DFT results

According to MACE-MPA-0 (machine-learned potential), K₂ScRuO₆ [Amm2] has a conventional cell volume (Z = 2) of 327.1 Å³.
According to EAM (force field), TaW₆Mo [R3̄m] has a volume of the unit cell (hexagonal axes, 24 atoms) of 386.1 Å³.
At the RPBE level, spinel CdFe2O4 [Fd-3m] shows a unit cell volume of 700.0 Å³ and a number of atoms in the cell of 56.
At the r2SCAN level, LuNiGa₂ [Cmcm] shows a cell volume (Z = 4) of 259.7 Å³.
According to PBE, Nb₂C [P3̄m1] has a volume of the unit cell (3 atoms) of 42.45 Å³.
According to PBE, GaN has a unit cell volume of 47.65 Å³, a number of formula units Z of 2 and a volume per atom of 11.91 Å³.
At the PET-OMat-S (machine-learned potential) level, hexagonal close-packed Rh shows a cell volume of 28.26 Å³, a number of atoms in the cell of 2 and a volume per atom of 14.13 Å³.
According to EDIP (force field), open-framework Si (Si24) [Cmcm] has a unit-cell volume of 536.0 Å³ and a number of atoms in the cell of 24.